First-principles data

formula & symmetry & theory & net magnetic moment [μB per formula unit] \\
\hline
In$_{3}$Mo$_{15}$Se$_{19}$ & P2$_{1}$/m, no. 11 & r2SCAN & 0.00 \\